DFT-PBE predicts that KCr2O4 (space group C2/m) has a total spin moment of 0.00 μB per formula unit.